Simulation summary

At the DFT (r2SCAN) level, MgAu8Ge2 (C2/m) shows a states at the Fermi level per eV per atom of its element (Au 5d) of 0.093, a states at the Fermi level per eV per atom of its element (Ge 4s) of 0.11 and a states at the Fermi level per eV per atom of its element (Ge 4p) of 0.49.
At the DFT (r2SCAN) level, MgGa4Sn (P-1) shows a states at the Fermi level per eV per atom of its element (Ga 4s) of 0.075, a states at the Fermi level per eV per atom of its element (Ga 4p) of 0.25, a states at the Fermi level per eV per atom of its element (Sn 5s) of 0.071 and a states at the Fermi level per eV per atom of its element (Sn 5p) of 0.37.
At the DFT (r2SCAN) level, LaPdAu3 (P21/m) shows a states at the Fermi level per eV per atom of its element (La 5d) of 0.70, a states at the Fermi level per eV per atom of its element (La 4f) of 0.065, a states at the Fermi level per eV per atom of its element (Pd 4d) of 0.12 and a states at the Fermi level per eV per atom of its element (Au 5d) of 0.062.
At the DFT (r2SCAN) level, ordered Mg0.75Zn0.25Ga3 (P4/mmm) shows a states at the Fermi level per eV per atom of its element (Zn 3d) of 0.010, a states at the Fermi level per eV per atom of its element (Ga 4s) of 0.10 and a states at the Fermi level per eV per atom of its element (Ga 4p) of 0.26.
At the DFT (r2SCAN) level, SrNiIrB2 (I-4m2) shows a states at the Fermi level per eV per atom of its element (Sr 4d) of 0.33, a states at the Fermi level per eV per atom of its element (Ni 3d) of 0.32, a states at the Fermi level per eV per atom of its element (Ir 5d) of 0.37 and a states at the Fermi level per eV per atom of its element (B 2p) of 0.23.
At the DFT (r2SCAN) level, Hf2TiAuN (P4/mmm) shows a states at the Fermi level per eV per atom of its element (Hf 5d) of 0.50, a states at the Fermi level per eV per atom of its element (Ti 3d) of 0.70, a states at the Fermi level per eV per atom of its element (Au 5d) of 0.16 and a states at the Fermi level per eV per atom of its element (N 2p) of 0.036.
According to DFT (r2SCAN), MgZnSi (Pnma) has a states at the Fermi level per eV per atom of its element (Zn 3d) of 0.012 and a states at the Fermi level per eV per atom of its element (Si 3p) of 0.29.
According to DFT (r2SCAN), LaY2Ni (Pnma) has a states at the Fermi level per eV per atom of its element (La 5d) of 0.70, a states at the Fermi level per eV per atom of its element (La 4f) of 0.076, a states at the Fermi level per eV per atom of its element (Y 4d) of 0.63 and a states at the Fermi level per eV per atom of its element (Ni 3d) of 0.17.
At the DFT (r2SCAN) level, PrAg2Si2 (I4/mmm) shows a states at the Fermi level per eV per atom of its element (Pr 5d) of 0.41, a states at the Fermi level per eV per atom of its element (Ag 4d) of 0.050 and a states at the Fermi level per eV per atom of its element (Si 3p) of 0.23.
At the DFT (r2SCAN) level, Fe3RhPt4 (Pmma) shows a states at the Fermi level per eV per atom of its element (Fe 3d) of 0.48, a states at the Fermi level per eV per atom of its element (Rh 4d) of 1.10 and a states at the Fermi level per eV per atom of its element (Pt 5d) of 0.40.
According to DFT (r2SCAN), GdAl3C3 (P63/mmc) has a states at the Fermi level per eV per atom of its element (Gd 5d) of 0.052, a states at the Fermi level per eV per atom of its element (Gd 4f) of 0.002, a states at the Fermi level per eV per atom of its element (Al 3p) of 0.003 and a states at the Fermi level per eV per atom of its element (C 2p) of 0.027.
At the DFT (r2SCAN) level, ScZrZn2 (P4/mmm) shows a states at the Fermi level per eV per atom of its element (Sc 3d) of 0.90, a states at the Fermi level per eV per atom of its element (Zr 4d) of 1.12 and a states at the Fermi level per eV per atom of its element (Zn 3d) of 0.018.